Computed values

With GGA-PBEsol, we obtain for Li2PtCd in F-43m a cell volume V (16 atoms) of 249.0 Å³.
With r²SCAN, we obtain for SrLaRh₂Ga₄ in Amm2, no. 38 a cell volume V of 328.5 Å³ and a number of atoms in the cell of 16.
Calculations on GaAl2P3 in Imm2 with MACE-MPA-0+D3(BJ) (machine-learned potential) yield a cell volume V of 242.4 Å³ and a number of atoms in the cell of 12.
Calculations on B2 GaCo in Pm-3m, no. 221 with GGA-PBE yield a cell volume V of 23.93 Å³, a number of formula units Z of 1 and a volume per atom of 11.97 Å³.